DFT results

## trigonal Pt2TeSe3 in P3m1
r²SCAN results
ΔEf: -0.43 eV/atom

## tetragonal InAl2PAs2 in I-4m2
PBEsol+D3(BJ) results
harmonic mean of the directional hole effective masses: 0.215 mₑ

## tetragonal intermetallic AgAl in I4_1/amd
PET-OMAD-S (machine-learned potential) results
bulk modulus B: 99 GPa

## cubic intermetallic ScRh2Sn in Fm-3m
r²SCAN results
calculated density: 9.33 g cm⁻³
energy above the convex hull of competing phases: 20 meV atom⁻¹
cohesion energy: 5.46 eV/atom
DOS at EF: 0.49 per eV per atom